Computed values

DFT-HSE06 run on (NH4)2H2P2O6 (Pccn, No. 56) finished: computed band gap = 6.78 eV
HISS+SOC run on Mg2AuCu (P4/mmm), on the lattice of Mg2AuAg finished: density of states within about 0.2 eV of the Fermi level = 0.253 states/eV per atom, mean Fermi velocity = 12.41 10⁵ m/s
PET-OMat-S (machine-learned potential) run on Ti2NbCo(110) surface (P4/mmm, No. 123), 8.5 Å thin film finished: surface energy = 1.77 J/m2
HSE06+SOC run on arsenopyrite-type cobalt diantimonide, free holes finished: Seebeck coefficient at 600 K (doping 1e+18 per cm³) = 6 μV/K, Seebeck coefficient at 600 K (doping 1e+19 per cm³) = 7 μV/K, Seebeck coefficient at 600 K (doping 1e+20 per cm³) = 18 μV/K, Seebeck coefficient at 600 K (doping 1e+21 per cm³) = 44 μV/K
DFT-r2SCAN run on CaAg4Zn (Pmma) finished: quadrupole coupling size (Zn) = 9.35 MHz, highest NQR line (Zn) = 2.58 MHz
DFT-r2SCAN run on SrMgNiH4 (P213, No. 198) finished: gap slope with pressure = 4.5 meV/GPa, computed gap slope with log volume = -0.23 eV, computed least direct gap slope with log volume = -1.00 eV, hydrostatic bulk modulus = 52.2 GPa
DFT-r2SCAN run on Nb3N (Pnma, No. 62) finished: nearest neighbours (Nb–N) = 2.13 Å
DFT-r2SCAN run on Sr2Pd4GaSb3 (P-4m2, No. 115) finished: states at the Fermi level = 0.53 per eV per atom
r²SCAN+rVV10 and r²SCAN run on BOF (boron fluoride oxide) (Cm, No. 8) finished: strongest Raman line = 814 cm-1, strongest Raman line percent of area = 67, strongest Raman line efficiency = 26 ×10⁻⁹ per cm per sr, total Raman efficiency = 38 ×10⁻⁹ per cm per sr, mean electronic permittivity = 2.10
DFT-r2SCAN run on AgFeOSe (P4/nmm, No. 129) (remark: elastically unstable) finished: density = 6.31 g/cm³
DFT-r2SCAN run on HfPd5Cu2 (I4/mmm, No. 139) finished: field gradient Vzz (Hf) = -2.92 ×10²¹ V/m², field gradient's asymmetry (Hf) = 0.00, quadrupole coupling size (Hf) = 238 MHz, highest NQR line (Hf) = 51.0 MHz, field gradient Vzz (Cu) = 0.13 ×10²¹ V/m², field gradient's asymmetry (Cu) = 0.00
DFT-r2SCAN run on SrSnSe2F (P4/nmm, No. 129) finished: field gradient Vzz (F) = 1.24 ×10²¹ V/m², field gradient's asymmetry (F) = 0.00
r²SCAN+rVV10 run on Cs3InO3 (C2/m, No. 12) finished: energy of formation = -1.59 eV/atom
r²SCAN+rVV10 run on Rb5SiAs3 (Pnma, No. 62) finished: field gradient Vzz (Si) = 5.46 ×10²¹ V/m², field gradient's asymmetry (Si) = 0.08
r²SCAN+U run on NaMn2VF8 (Cmmm) finished: field gradient Vzz (Na) = -1.56 ×10²¹ V/m², field gradient's asymmetry (Na) = 0.75, quadrupole coupling size (Na) = 3.92 MHz, highest NQR line (Na) = 2.14 MHz, field gradient Vzz (Mn) = -2.56 ×10²¹ V/m², field gradient's asymmetry (Mn) = 0.16
DFT-r2SCAN run on Ti4Ta2Al3C3 (C2/c, No. 15) finished: computed band gap with spin-orbit coupling = 0.00 eV
DFT-PBEsol run on Sn3GeO8 (P-4m2, No. 115), +2% biaxial (110) strain at constant perpendicular cell length finished: computed smallest direct gap = 1.118 eV
DD-r²SCANH with spin-orbit coupling run on Be4B6O12Se (I-43m, No. 217) finished: excess of the least direct gap over the band gap by DD-r2SCANH = 0.00 eV
DFT-r2SCAN run on Ca7IrN6 (Ibam, No. 72) finished: highest phonon frequency = 699 cm-1, mean phonon frequency = 287 cm-1, Debye temperature of the mean phonon frequency = 551 K, widest phonon gap = 70 cm-1, zero point energy = 53.4 meV/atom, isochoric specific heat at 298 K = 0.525 J/(g K)
DFT-r2SCAN run on ZrNi2Ir (Pmmn) finished: net moment = 0.15 μB/atom
r²SCAN+rVV10 run on Te2O3F2 (P-1), at 300 K finished: lattice thermal conductivity within one 100 nm grain (a) = 2.2 W/(m K), lattice thermal conductivity within one 100 nm grain (b) = 2.7 W/(m K), lattice thermal conductivity within one 100 nm grain (c) = 2.2 W/(m K)
r²SCAN+rVV10 run on AgBi2TeS3 (R-3m, No. 166) finished: states at Fermi level with spin-orbit coupling = 0.35 per eV per atom
r²SCAN+rVV10 with HSE06 band edges run on V(110)/PbTi3O7(001) (remark: this method failed a lab check: a barrier's change between two metals on one substrate) finished: electron barrier = 0.609 eV, hole barrier = 2.68 eV
r²SCAN+U run on Ti2VO2(PO4)2 (P21/c, No. 14) finished: elastic constant (C44) = 69.7 GPa, elastic constant (C55) = 54.3 GPa, elastic constant (C66) = 84.2 GPa, elastic constant (C15) = 32.7 GPa, elastic constant (C25) = 14.0 GPa, elastic constant (C35) = 19.0 GPa
DFT-r2SCAN run on Ca2PtGeSi2 (Fmmm, No. 69) finished: elastic constant (C11) = 199 GPa, elastic constant (C12) = 29.3 GPa, elastic constant (C13) = 70.5 GPa, elastic constant (C22) = 93.4 GPa, elastic constant (C23) = 29.1 GPa, elastic constant (C33) = 206 GPa
DFT-r2SCAN run on Rb2CuV2O4(PO4)2 (P21/c, No. 14) finished: shear modulus = 24.3 GPa, Young's modulus = 60.7 GPa, Poisson ratio = 0.25, density = 3.63 g/cm³, hydrostatic bulk modulus = 39.5 GPa, universal anisotropy index = 0.70
DFT-r2SCAN run on Sc3Cu4Sn2 (P-62m, No. 189) finished: field gradient Vzz (Sc) = -1.28 ×10²¹ V/m², field gradient's asymmetry (Sc) = 0.41, quadrupole coupling size (Sc) = 6.80 MHz, highest NQR line (Sc) = 1.43 MHz, field gradient Vzz (Sn) = -13.4 ×10²¹ V/m², field gradient's asymmetry (Sn) = 0.00
r²SCAN+rVV10 run on KErSe2 (R-3m) finished: energy of formation = -2.05 eV/atom
DFT-HSE06 run on In4Te3N (Pm-3m) (remark: doubtful: it includes the strain energy of another functional's geometry) finished: energy of mixing from InTe and InN in the Fm-3m structure = 540.8 meV/atom
r²SCAN+rVV10 run on Rb2Pt3Te4 (Fmmm, No. 69) finished: computed least direct gap with spin-orbit coupling = 1.04 eV
DFT-PBEsol run on In3Ga5As7Sb (Pm, No. 6) finished: energy of formation = -0.20 eV/atom
DFT-r2SCAN run on MnFeGe (Pnma, No. 62) finished: volume = 12.9 Å³/atom